Simulation summary

We ran DFT (r2SCAN) on HfTi<sub>2</sub>N (Cmmm) and found that its S<sub>11</sub> at 0 K is 3.79 1/TPa, its S<sub>22</sub> at 0 K is 3.79 1/TPa, its S<sub>33</sub> at 0 K is 3.03 1/TPa, its S<sub>12</sub> at 0 K is -1.07 1/TPa, its S<sub>13</sub> at 0 K is -0.64 1/TPa and its S<sub>23</sub> at 0 K is -0.36 1/TPa.
When wurtzite CdS (P63mc) is calculated with r²SCAN+rVV10, the sum of the elastic compliance constants s<sub>11</sub> and s<sub>12</sub> at 0 K is 11.0 1/TPa, the S<sub>13</sub> at 0 K is -5.51 1/TPa and the S<sub>33</sub> at 0 K is 16.3 1/TPa.
When TaFeSi (Pnma) is calculated with DFT (r2SCAN), the S<sub>11</sub> at 0 K is 4.28 1/TPa, the S<sub>22</sub> at 0 K is 5.92 1/TPa, the S<sub>33</sub> at 0 K is 4.05 1/TPa, the S<sub>12</sub> at 0 K is -2.60 1/TPa, the S<sub>13</sub> at 0 K is -0.15 1/TPa and the S<sub>23</sub> at 0 K is -1.78 1/TPa.
We ran DFT (r2SCAN) on LaFe<sub>2</sub>P<sub>2</sub> (I4/mmm) and found that its sum of the elastic compliance constants s<sub>11</sub> and s<sub>12</sub> at 0 K is 6.19 1/TPa, its S<sub>13</sub> at 0 K is -3.64 1/TPa and its S<sub>33</sub> at 0 K is 13.1 1/TPa.
When Sr<sub>3</sub>CaIrO<sub>6</sub> (R-3c) is calculated with DFT (r2SCAN), the sum of the elastic compliance constants s<sub>11</sub> and s<sub>12</sub> at 0 K is 4.78 1/TPa, the S<sub>13</sub> at 0 K is -1.39 1/TPa and the S<sub>33</sub> at 0 K is 5.11 1/TPa.
We ran DFT (r2SCAN) on Ca<sub>2</sub>Ga<sub>2</sub>O<sub>5</sub> (Ima2) and found that its S<sub>11</sub> at 0 K is 7.56 1/TPa, its S<sub>22</sub> at 0 K is 5.75 1/TPa, its S<sub>33</sub> at 0 K is 5.11 1/TPa, its S<sub>12</sub> at 0 K is -3.11 1/TPa, its S<sub>13</sub> at 0 K is -2.03 1/TPa and its S<sub>23</sub> at 0 K is -0.50 1/TPa.
We ran DFT (r2SCAN) on MnFe<sub>2</sub>Sn<sub>3</sub> (Cmmm) and found that its S<sub>11</sub> at 0 K is 6.65 1/TPa, its S<sub>22</sub> at 0 K is 7.90 1/TPa, its S<sub>33</sub> at 0 K is 6.48 1/TPa, its S<sub>12</sub> at 0 K is -1.93 1/TPa, its S<sub>13</sub> at 0 K is -0.69 1/TPa and its S<sub>23</sub> at 0 K is -0.82 1/TPa.
When Ge<sub>3</sub>SiO<sub>8</sub> (P3<sub>2</sub>21) is calculated with DFT (r2SCAN), the sum of the elastic compliance constants s<sub>11</sub> and s<sub>12</sub> at 0 K is 12.8 1/TPa, the S<sub>13</sub> at 0 K is -2.84 1/TPa and the S<sub>33</sub> at 0 K is 10.4 1/TPa.